First-principles data

| compound | symmetry | theory | result |
|---|---|---|---|
| monoclinic EuI2 | - | r2SCAN+rVV10 | electron density of states mass 0.87 m_e; effective density of conduction states at 300 K 2e+19 per cm³; distance to the next conduction band of its spin 0.02 eV; distance to the conduction bottom of the other spin 0.61 eV; hole density of states mass 33 m_e; effective density of valence states at 300 K 4.8e+21 per cm³ |
| CaSi | P212121 | r²SCAN | electron density of states mass 1.5 m_e; effective density of conduction states at 300 K 4.5e+19 per cm³; distance to the next conduction band 0.00 eV; hole mass 0.88 m_e; hole density of states mass 2.1 m_e; effective density of valence states at 300 K 7.7e+19 per cm³ |
| NaAg(NO3)2 | C2/c | r²SCAN | electron density of states mass 2.2 m_e; effective density of conduction states at 300 K 8.1e+19 per cm³; distance to the next conduction band 0.65 eV; hole mass 9.7 m_e; hole density of states mass 19 m_e; effective density of valence states at 300 K 2.1e+21 per cm³ |
| InGa2CrSe6 | C2/c, #15 | r²SCAN | electron density of states mass 2.6 m_e; effective density of conduction states at 300 K 1e+20 per cm³; distance to the next conduction band of its spin 0.19 eV; hole mass 0.87 m_e; hole density of states mass 2.7 m_e; effective density of valence states at 300 K 1.1e+20 per cm³ |